[SevenNet-0 (machine-learned potential)] ZrSiC2 (space group P63mc): cell volume (Z = 2) = 107.1 Å³
[SevenNet-0+D3(BJ) (machine-learned potential)] KGeF2I (space group P21/m) (remark: doubtful: it relaxed to a cell whose proportions differ from the given one's by over 8%): cell volume = 264.4 Å³, number of atoms in the cell = 10
[r2SCAN] Sc4Ge2O (space group I4/mmm): cell volume (Z = 2) = 253.4 Å³, volume per atom = 18.10 Å³
[rigid-ion Morse (force field)] Sr2SnTiO6 (space group Fm-3m): cell volume = 509.4 Å³, number of formula units Z = 4
[rigid-ion Morse (force field)] SnSi2O6 (space group C222): cell volume (18 atoms) = 302.5 Å³
[PBE+D3(BJ)] beta-Mg3As2 (space group P-3m1): cell volume = 102.8 Å³, number of formula units Z = 1
[r2SCAN] BaSr3Zn2 (space group P4mm): cell volume (6 atoms) = 233.5 Å³
[PBE] Y2RuIrGa2 (space group Pmc21): cell volume = 230.8 Å³, number of atoms in the cell = 12